First-principles data

[r2SCAN meta-GGA] Ba2PtCu3Sb4 in P-4m2, No. 115: plasma frequency = 4.12 eV, rms Fermi velocity = 6.22 ×10⁵ m/s, resistivity times mean free path = 19.5 ×10⁻¹⁶ Ω m², lowest plasma frequency = 2.45 eV, highest plasma frequency = 4.75 eV, resistivity times mean free path along best axis = 15.1 ×10⁻¹⁶ Ω m²
[r2SCAN meta-GGA] NaCe4S5 in I4/m, No. 87: plasma frequency = 2.99 eV, rms Fermi velocity = 3.92 ×10⁵ m/s, resistivity times mean free path = 22.8 ×10⁻¹⁶ Ω m², lowest plasma frequency = 2.56 eV, highest plasma frequency = 3.70 eV, resistivity times mean free path along best axis = 14.6 ×10⁻¹⁶ Ω m²